Crystal	Symmetry	Case	Functional	Result	lab value
YIrC	#47	-	r²SCAN+rVV10	density 9.87 g/cm³; energy above competing phases 49 meV/atom; cohesive energy 7.14 eV/atom; states at Fermi level 0.46 per eV per atom	-
zinc-blende GaAs	F-43m	-2.4% uniaxial strain along [110]	DFT-PBEsol	density 5.283 g/cm³; mean distance to the nearest neighbour 2.446 Å; shortest distance from As to its first shell of neighbours 2.446 Å; longest distance from As to its first shell of neighbours 2.462 Å; mean transverse strain 0.577 %	unstrained GaAs (zincblende, F-43m): density = 5.316 g/cm³ (300 K)
Cs2CoO3	#12	-	r²SCAN+U	density 4.65 g/cm³; energy above competing phases 21 meV/atom	-
Cs2TlNbSe4	#121	-	r²SCAN+rVV10	density 5.06 g/cm³; energy above competing phases 28 meV/atom; cohesive energy 3.81 eV/atom	-
sodium hafnate	#12	-	DFT-r2SCAN	density 6.17 g/cm³; cohesive energy 5.69 eV/atom	-
CdI2-type zirconium diselenide	-	-	DFT-r2SCAN	density 5.13 g/cm³; energy above competing phases -145 meV/atom; cohesive energy 5.16 eV/atom	density = 5.47 g/cm³, cohesive energy = 5.09 eV per atom (heats of formation)
FrBa2NpO6	#2	spin polarisation off	DFT-r2SCAN	density 7.20 g/cm³	-
TaMoN2	#187	-	DFT-r2SCAN	density 12.11 g/cm³; cohesive energy 6.61 eV/atom; states at Fermi level 0.46 per eV per atom	-